DFT results

Compound	Space group	Theory	Mean Bader charge (Zr) [e]	Mean Bader charge (Ag) [e]	Mean Bader charge (Al) [e]
rhombohedral Zr3Ag2Al7	R-3m	DFT (r2SCAN)	1.16	-1.70	-0.01